Q: What does r2SCAN give for MoPd2Ir (Cmcm)?
A: The unit cell volume (Z = 4) is 235.6 Å³.

Q: What does SOGGA11 give for PbGeSi3 (C2/m)?
A: The unit cell volume is 473.8 Å³, the number of atoms in the cell is 20 and the volume per atom is 23.69 Å³.

Q: What does r2SCAN give for LiMo3Se3 (C2/m)?
A: The unit-cell volume (28 atoms) is 609.8 Å³.

Task: estimate the r2SCAN result for CrB-type SrSi (Cmcm).
Answer: unit cell volume 221.4 Å³ and number of formula units Z 4

Task: estimate the r2SCAN result for Ca<sub>3</sub>Pt<sub>2</sub>Ga<sub>3</sub> (Cmcm, orthorhombic).
Answer: volume of the unit cell (32 atoms) 694.1 Å³

Task: estimate the revPBE+D3 result for L10 iron platinum (P4/mmm, tetragonal).
Answer: unit cell volume 26.76 Å³ and number of atoms in the cell 2

Q: What does r2SCAN give for Hf2CN (Pmmn)?
A: The cell volume (Z = 2) is 96.46 Å³.

Q: What does SOGGA11 give for Cu<sub>4</sub>As (I4/m, tetragonal)?
A: The unit cell volume is 135.8 Å³ and the number of formula units Z is 2.

Task: estimate the r²SCAN+rVV10 result for Mg<sub>2</sub>ZrBr<sub>6</sub> (P3m1, trigonal).
Answer: unit cell volume (Z = 1) 231.5 Å³

Task: estimate the r2SCAN result for Os<sub>3</sub>IrB<sub>4</sub> (P-6m2, hexagonal).
Answer: unit cell volume 83.12 Å³ and number of atoms in the cell 8

Q: What does HSE06 give for Hg<sub>2</sub>Cd<sub>3</sub>Te<sub>5</sub> (R3m, rhombohedral)?
A: The unit-cell volume (hexagonal axes) is 1060 Å³ and the number of formula units Z is 3.

Q: What does r2SCAN give for B2 MgTl?
A: The volume of the conventional unit cell (Z = 1) is 47.76 Å³.